Simulation summary

Calculations on SrHfWO6 (#163) with r2SCAN with spin–orbit coupling yield a spin splitting ΔEVB of 0.00 meV, a VB spin-splitting coefficient α of 0.00 eV Å, a CB spin splitting of 0.00 meV and a k-linear conduction-band spin-splitting coefficient of 0.00 eV Å. With r2SCAN with spin–orbit coupling, we obtain for C26H34Ag2N10O6 (P-1) a spin splitting ΔEVB of 0.00 meV, a VB spin-splitting coefficient α of 0.00 eV Å, a CB spin splitting of 0.00 meV and a k-linear conduction-band spin-splitting coefficient of 0.00 eV Å. Calculations on YAuSnTe3 (#11) with r2SCAN with spin–orbit coupling yield a spin splitting ΔEVB of 0.00 meV, a VB spin-splitting coefficient α of 0.00 eV Å, a CB spin splitting of 0.00 meV and a k-linear conduction-band spin-splitting coefficient of 0.00 eV Å. With r2SCAN with spin–orbit coupling, we obtain for Y2WO6 (#136) a spin splitting ΔEVB of 0.00 meV, a VB spin-splitting coefficient α of 0.00 eV Å, a CB spin splitting of 0.00 meV and a k-linear conduction-band spin-splitting coefficient of 0.00 eV Å. Calculations on CdAlBr4 (#2) with r2SCAN with spin–orbit coupling yield a spin splitting ΔEVB of 0.00 meV, a VB spin-splitting coefficient α of 0.00 eV Å, a CB spin splitting of 0.00 meV and a k-linear conduction-band spin-splitting coefficient of 0.00 eV Å. Calculations on Ga2TeSeS (#9) with r2SCAN with spin–orbit coupling yield a spin splitting ΔEVB of 8 meV, a VB spin-splitting coefficient α of 0.29 eV Å, a CB spin splitting of 11 meV and a k-linear conduction-band spin-splitting coefficient of 0.41 eV Å. With r2SCAN with spin–orbit coupling, we obtain for Ruddlesden-Popper Ca4Ti3O10 a spin splitting ΔEVB of 0.00 meV, a VB spin-splitting coefficient α of 0.00 eV Å, a CB spin splitting of 0.00 meV and a k-linear conduction-band spin-splitting coefficient of 0.00 eV Å. With r2SCAN with spin–orbit coupling, we obtain for Li4GeSe4 (#63) a spin splitting ΔEVB of 0.00 meV, a VB spin-splitting coefficient α of 0.00 eV Å, a CB spin splitting of 0.00 meV and a k-linear conduction-band spin-splitting coefficient of 0.00 eV Å. With r2SCAN with spin–orbit coupling, we obtain for AgSc(SeO4)2 (#12) a spin splitting ΔEVB of 0.00 meV, a VB spin-splitting coefficient α of 0.00 eV Å, a CB spin splitting of 0.00 meV and a k-linear conduction-band spin-splitting coefficient of 0.00 eV Å. Calculations on Li4Ca2ThAs4 (Immm) with r2SCAN with spin–orbit coupling yield a spin splitting ΔEVB of 0.00 meV, a VB spin-splitting coefficient α of 0.00 eV Å, a CB spin splitting of 0.00 meV and a k-linear conduction-band spin-splitting coefficient of 0.00 eV Å. With r2SCAN with spin–orbit coupling, we obtain for C12H7NO3 (#2) a spin splitting ΔEVB of 0.00 meV, a VB spin-splitting coefficient α of 0.00 eV Å, a CB spin splitting of 0.00 meV and a k-linear conduction-band spin-splitting coefficient of 0.00 eV Å. With r2SCAN with spin–orbit coupling, we obtain for benitoite-type BaSi4O9 a spin splitting ΔEVB of 0.00 meV and a CB spin splitting of 0.00 meV.